Calculated properties

Within DFT (r2SCAN), alpha-Bi2Ti4O11 (100) (terminated by half a plane of BiO, with half a plane of O, half a plane of O, half a plane of BiO and Ti beneath, from the bulk band edges) is found to have a surface electron affinity of 3.8 eV. Within HSE06+SOC, CaCuSb [P63/mmc] is found to have a undoped Seebeck coefficient (300 K) of 44 μV/K, a undoped Seebeck coefficient (600 K) of 5 μV/K and a undoped Seebeck coefficient (900 K) of -2 μV/K. SrPdZn2 [R3m] was studied in DFT (PBEsol), where its lowest optical phonon at the zone centre (negative if imaginary) equals 68.33 cm⁻¹, its resistivity from phonons at 300 K (in the basal plane) equals 12.73 μΩ cm, its resistivity from phonons at 300 K (along c) equals 43.26 μΩ cm, its electron-phonon coupling constant λ equals 0.465 and its electrons' mean free path at 300 K equals 7.676 nm. KCuGe [P2_13] was studied in DFT (r2SCAN), where its density equals 4.00 g/cm³, its energy above competing phases equals 190 meV/atom, its cohesive energy equals 2.88 eV/atom and its states at Fermi level equals 0.16 per eV per atom.